HSE predicts that Nb2Cr3C2 (C2/m, monoclinic) has a unit cell volume of 150.7 Å³, a number of formula units Z of 2 and a volume per atom of 10.76 Å³.
GGA-PBEsol gives GeSi2N4 (Imma, orthorhombic) a unit cell volume (28 atoms) of 247.7 Å³.
GGA-PBE gives lanthanum hexaboride (Pm-3m, cubic) a volume of the conventional unit cell (Z = 1) of 71.64 Å³.
PET-OMAD-S (machine-learned potential) gives Nb8CN5 (C222, orthorhombic) a cell volume (28 atoms) of 330.2 Å³.